Computed values

Task: estimate the DFT (PBEsol) result for In₂BP₂As (#119).
Answer: unit cell volume (12 atoms) 250.0 Å³ and volume per atom 20.83 Å³

Q: What does PET-OMAD-S (machine-learned potential) give for Pt2SeS (Fmmm)?
A: The unit cell volume is 632.5 Å³ and the number of formula units Z is 8.

Task: estimate the r2SCAN meta-GGA result for Cu₂P₂SeS (#11).
Answer: unit cell volume 219.6 Å³ and number of formula units Z 2

Q: What does DFT (PBEsol) give for TiAgAl₂ (#187)?
A: The unit cell volume is 64.27 Å³ and the number of atoms in the cell is 4.

Q: What does DFT-LDA give for orthorhombic GeS (#62)?
A: The unit cell volume (8 atoms) is 151.6 Å³ and the volume per atom is 18.95 Å³.

Q: What does r2SCAN meta-GGA give for Ag₂ZrO₄ (#88)?
A: The unit cell volume (Z = 4) is 332.1 Å³ and the volume per atom is 11.86 Å³.

Task: estimate the r²SCAN+SOC result for RhTeS₂ (#12).
Answer: unit cell volume (Z = 2) 169.9 Å³ and volume per atom 21.24 Å³

Task: estimate the BLYP+D3 result for Cd₂ZnTe₃ (#8).
Answer: unit cell volume (24 atoms) 810.5 Å³

Q: What does PET-OMAD-S (machine-learned potential) give for Rb2AgP (Cmcm)?
A: The unit cell volume (16 atoms) is 481.9 Å³.

Q: What does DFT (PBEsol) give for Li₂AcBS₄ (#121)?
A: The unit cell volume (16 atoms) is 293.8 Å³.

Q: What does DFT (PBEsol) give for CdI2-type TiTe₂?
A: The unit cell volume (3 atoms) is 76.12 Å³.

Task: estimate the HSE12s result for Ag₅ZnP (#123).
Answer: unit cell volume (Z = 1) 126.3 Å³

Q: What does PBE+U give for MnNi₂B₂O₆ (#58)?
A: The unit cell volume is 214.5 Å³ and the number of atoms in the cell is 22.

Task: estimate the r2SCAN meta-GGA result for Ti₃O (#180).
Answer: unit cell volume (12 atoms) 163.2 Å³

Task: estimate the HSE06 hybrid DFT result for In3GaS3Se3 (R3).
Answer: unit cell volume (hexagonal axes) 684.1 Å³ and number of formula units Z 3

Q: What does r²SCAN+SOC give for Na2Ag2Al (Immm)?
A: The unit cell volume (10 atoms) is 230.1 Å³.